NiSe (P63/mmc), cell parameters taken from NiS by RPBE -> electronic DOS in a window of about ±0.2 eV centered on the Fermi energy 0.554 states/eV per atom, largest on-site spin moment 0.000 μ_B
B1 TiC by AM05 -> electronic DOS in a window of about ±0.2 eV centered on the Fermi energy 0.152 states/eV per atom, Fermi velocity averaged over the Fermi surface 5.548 10⁵ m/s, orientationally averaged unscreened plasma frequency 3.594 eV, mean ρ0 × λ over crystal directions 23.54 10⁻¹⁶ Ω m²
NbMo3 (Cmmm) by DFT-PBEsol -> electronic DOS in a window of about ±0.2 eV centered on the Fermi energy 0.502 states/eV per atom, Fermi velocity averaged over the Fermi surface 7.164 10⁵ m/s, VRH shear modulus G 109.5 GPa, isotropic Young's modulus in the Voigt–Reuss–Hill (VRH) scheme 287.3 GPa, orientationally averaged unscreened plasma frequency 7.547 eV, mean ρ0 × λ over crystal directions 7.535 10⁻¹⁶ Ω m²
Ru2Ir (P-3m1) by DFT (r2SCAN) -> electronic DOS in a window of about ±0.2 eV centered on the Fermi energy 0.903 states/eV per atom, Fermi velocity averaged over the Fermi surface 6.198 10⁵ m/s